We ran r2SCAN+rVV10 on CsC4 (space group R-3m) and found that its volume of the conventional unit cell (hexagonal axes, Z = 6) is 679.2 Å³ and its volume per atom is 22.64 Å³.

We ran DFT-PBE on Al5N3As2 (space group I-4m2) and found that its volume of the conventional unit cell is 294.5 Å³, its number of formula units Z is 2 and its volume per atom is 14.73 Å³.

When CaPbScIn (space group F-43m) is calculated with DFT (LDA), the volume of the conventional unit cell (16 atoms) is 385.8 Å³.

When NiAs-type PtSb (space group P63/mmc) is calculated with DFT-PBE, the volume of the conventional unit cell (Z = 2) is 85.64 Å³.

When BaCd2Sb2 (space group Cmc21) is calculated with PET-OMat-S (machine-learned potential), the volume of the conventional unit cell (20 atoms) is 651.3 Å³.

When Pt5Al3 (space group Pbam) is calculated with DFT-PBE, the volume of the conventional unit cell is 237.9 Å³ and the number of atoms in the cell is 16.

We ran r2SCAN+rVV10 on CuRhTe (space group P4/nmm) and found that its volume of the conventional unit cell (6 atoms) is 98.70 Å³.

We ran DFT-PBEsol on SrCaPCl (space group P4/mmm) and found that its volume of the conventional unit cell (4 atoms) is 104.7 Å³.

When La2NiZrO6 (space group P21/c) is calculated with DFT-PBE, the volume of the conventional unit cell is 267.4 Å³ and the number of atoms in the cell is 20.

We ran AM05 on L12 FePt3 (space group Pm-3m) (remark: not the ground state) and found that its volume of the conventional unit cell (4 atoms) is 56.98 Å³.

We ran DFT-PBEsol on Ir3Ru2 (space group I4/mmm) and found that its volume of the conventional unit cell is 137.7 Å³ and its number of atoms in the cell is 10.

When Sc3PdN (space group I4/mcm) is calculated with DFT-r2SCAN, the volume of the conventional unit cell is 332.1 Å³ and the number of atoms in the cell is 20.

We ran r2SCAN+U on Ag3Cu3Mn2O10 (space group P-1) and found that its volume of the conventional unit cell is 225.4 Å³ and its number of formula units Z is 1.

When CaMgP2Se6 (space group R3) is calculated with r2SCAN+rVV10, the volume of the conventional unit cell (hexagonal axes) is 762.3 Å³ and the number of formula units Z is 3.

We ran r2SCAN+rVV10 on spinel Ni2GeO4 and found that its volume of the conventional unit cell is 551.3 Å³ and its number of formula units Z is 8.

When ScAlBN3 (space group P-3m1) is calculated with PET-OMat-S (machine-learned potential), the volume of the conventional unit cell is 125.6 Å³ and the number of formula units Z is 2.

We ran DFT-HSE06 on Au17GaAl18S36 (space group Amm2) and found that its volume of the conventional unit cell (Z = 2) is 2807 Å³.

When CuInOTe (space group P4/nmm) is calculated with DFT-PBEsol, the volume of the conventional unit cell (8 atoms) is 143.4 Å³ and the volume per atom is 17.93 Å³.

When Li4PdSn (space group Cmcm) is calculated with DFT-r2SCAN, the volume of the conventional unit cell (24 atoms) is 380.9 Å³.

When rock-salt TaC (space group Fm-3m) is calculated with MS2, the volume of the conventional unit cell (8 atoms) is 87.94 Å³.

When Lu2InSi2 (space group P4/mbm) is calculated with DFT-r2SCAN, the volume of the conventional unit cell (Z = 2) is 202.0 Å³.

When K2SbNbO6 (space group Fm-3m) is calculated with MACE-MPA-0 (machine-learned potential), the volume of the conventional unit cell (Z = 4) is 524.3 Å³.

When D022 VPt3 (space group I4/mmm) is calculated with PBE+D3, the volume of the conventional unit cell (Z = 2) is 115.9 Å³.

We ran DFT-r2SCAN on ordered InBr0.8I0.2 (space group C2/m) and found that its volume of the conventional unit cell (20 atoms) is 745.9 Å³ and its volume per atom is 37.30 Å³.